Calculated properties

Lu2Si2O7 [C2/m] by SevenNet-l3i5 (machine-learned potential) => conventional cell volume (22 atoms) 279.4 Å³
anti-CdCl2-type diyttrium carbide by revPBE+D3 => volume of the conventional unit cell (hexagonal axes, Z = 3) 198.9 Å³